Formula & Symmetry & Functional & Result \\
\hline
sodium bismuth fluoride (NaBiF4) & P4/mmm & PBE & volume of the unit cell (6 atoms) 89.46 Å³; volume per atom 14.91 Å³ \\
As1 Cd1 Cs2 K2 P1 & R3m & HSE06 & volume of the unit cell (hexagonal axes) 899.4 Å³; number of formula units Z 3 \\
beta-strontium cyanamide & - & vdW-DF3-opt2 & volume of the unit cell (hexagonal axes, 12 atoms) 203.4 Å³; volume per atom 16.95 Å³ \\
Ga1 N1 Sc3 & Pm-3m & r²SCAN+rVV10 & volume of the unit cell 82.80 Å³; number of formula units Z 1; volume per atom 16.56 Å³ \\